DFT results

Calculations on the (0001) surface of BiSiTe3 in P-31m (ending in 3 Te over Si) with r²SCAN+rVV10 yield a work of cleavage of 16.8 meV Å⁻² and a scalar surface stress ½ Tr f (positive if tensile) of 0.1 N/m. Calculations on the WSeS (0001) surface in P-3m1 (top layer S, then W, S and Se) with r²SCAN+rVV10 yield a work of cleavage of 23.9 meV Å⁻² and a scalar surface stress ½ Tr f (positive if tensile) of 0.0 N/m.